First-principles data

r2SCAN predicts that Mg$_{9}$V$_{2}$O$_{12}$ [C2/m] has a compression modulus of 160 GPa. r2SCAN with HSE06's shift predicts that melt-quenched amorphous Se$_{0.7}$Sb$_{0.15}$Si$_{0.15}$ (remark: a learned potential made the glass) has a refractive index at a wavelength of 1550 nm of 2.595. r2SCAN+rVV10 predicts that TiTe$_{2}$(0001)/ScCl$_{3}$(0001) (remark: this method failed a lab check: work of separation) has a work of separation per unit area of 0.238 J/m2. r2SCAN+U predicts that CsRb2CeF6 [#14] has a magnitude of the Rb quadrupole coupling constant of 12.8 MHz and a highest-frequency Rb NQR line of 7.06 MHz. HSE06 + SOC predicts that mobile electrons in CdCl2-type nickel(IV) oxide has a S (300 K, doping 1e+18 cm⁻³) of -642 uV/K, a S (300 K, doping 1e+19 cm⁻³) of -444 uV/K, a S (300 K, doping 1e+20 cm⁻³) of -250 uV/K and a S (300 K, doping 1e+21 cm⁻³) of -90 uV/K. r2SCAN gives Pt3In2 [P63/mmc] a mean Pt Bader volume of 19.7 Å3 and a mean In Bader volume of 17.5 Å3. HSE06 gives Fe$_{5}$Pb [P4/mmm] (magnetic moments reversed on every other (110) plane) a calculated E$_{g}$ of 0.00 eV. PBEsol gives Fr$_{2}$AsOF$_{5}$ [I4mm] (-2.4% [110] uniaxial strain) an atomic volume of 21.1 A^3/atom. r2SCAN predicts that Dy3(SeO3)4F [P63mc] (remark: has imaginary modes) has a highest LO frequency of the IR-active modes of 893 1/cm. r2SCAN+U, scaled to measurement gives TlMgAsO4·6H2O [Pmn21] a Mn²⁺ luminescence energy from r2SCAN+U of 1.74 eV. r2SCAN predicts that Ba$_{2}$Pt$_{3}$AuGa$_{4}$ [P$\bar{4}$m2] has an ε$_{2}$ at 0.5 eV excluding the intraband (Drude) term of 70, an ε$_{2}$ at 0.75 eV excluding the intraband (Drude) term of 56, an ε$_{2}$ at 1 eV excluding the intraband (Drude) term of 35, an ε$_{2}$ at 1.25 eV excluding the intraband (Drude) term of 26, an ε$_{2}$ at 1.5 eV excluding the intraband (Drude) term of 26 and an ε$_{2}$ at 2 eV excluding the intraband (Drude) term of 14. r2SCAN gives ZnGeAsP [I212121] an effective mass of electrons of 0.25 m0. Experiment gives PbTiO3 (P4mm) a thermal conductivity of 2 W/(m K) (single crystal). r2SCAN gives PX-phase lead(II) titanate (temperature: 300) a max. principal κ$_{L}$ (300 K, BTE, r2SCAN) of 2.77 W m⁻¹ K⁻¹, an average LTC at 300 K excluding isotope scattering, from r2SCAN Boltzmann transport calculations of 1.63 W m⁻¹ K⁻¹, a r2SCAN BTE 4ph share of heat-carrying phonon scattering at T = 300 K of 22.8 %, a r2SCAN BTE mean free path Λ$_{50}$ at 50% thermal conductivity accumulation at 300 K of 3.6 nm, a r2SCAN-BTE κ$_{l}$ ∥ a at 300 K of 1.05 W m⁻¹ K⁻¹ and a κ$_{lat}$,b (300 K, BTE, r2SCAN) of 1.05 W m⁻¹ K⁻¹. HSE06 gives CoPO4 [Cmcm] a calculated minimum direct band gap of 2.75 eV. r2SCAN predicts that CoNiZnSn [F$\bar{4}$3m] has a CIELAB lightness L* of 74, an a* value of -5, a CIELAB b* of 0.00 and a C*$_{ab}$ of 5. r2SCAN gives TmPtGe$_{2}$ [Immm] (remark: 4f levels left out) a calculated E$_{gap}$ with SO coupling of 0.00 eV. optB86b-vdW gives La$_{2}$PtCuZn$_{4}$ [Amm2] (remark: doubtful: it includes the strain energy of another functional's geometry) a formation energy from the elements of -0.52 eV atom⁻¹. r2SCAN gives Mn3Pd2Au3 [P-62m] a D(E$_{F}$) of 0.28 per eV per atom. r2SCAN predicts that Rh$_{2}$FeSi [Cmcm] has a plasma frequency of 4.42 eV, a v$_{F}$,rms of 4.71 ×10⁵ m/s, a ρ$_{0}$ × λ of 14.2 ×10⁻¹⁶ Ω m², a lowest plasma frequency ω$_{p}$ of 3.35 eV, a maximum Drude plasma frequency of 5.34 eV and a product of resistivity and electron mean free path along the most favourable axis of 7.98 ×10⁻¹⁶ Ω m². r2SCAN+rVV10 gives Y$_{5}$Bi$_{4}$S [I4/m] a D(E$_{F}$) of 0.24 per eV per atom. r2SCAN predicts that BaSrAu$_{2}$ [P4/mmm] has an ε$_{2}$ at 3 eV excluding the intraband (Drude) term of 5.1 and an ε$_{2}$ at 5 eV excluding the intraband (Drude) term of 5.6. r2SCAN gives a Ca$_{6}$Sn$_{2}$Ge(0001) slab [P$\bar{6}$2m] (top layer Ca$_{3}$Ge, then Ca$_{3}$Sn$_{2}$ and, on the other side, top layer Ca$_{3}$Sn$_{2}$, then Ca$_{3}$Ge) a mean surface energy γ of 0.83 J/m2 and an average tensile surface stress (τ$_{11}$ + τ$_{22}$)/2 of -0.5 N/m. r2SCAN predicts that a Hf$_{2}$Zr$_{6}$N(10$\bar{1}$0) slab [P$\bar{3}$m1] has an E$_{vac}$ − E$_{F}$ of 3.56 eV. HSE06 predicts that a defect pair of a missing C atom and an O-on-C substitution in 4H-carborundum [P6$_{3}$mc] (remark: shallow levels aren't counted) has a highest charge state in which the defect is stable of 4 e and a most negative stable charge state of -1 e.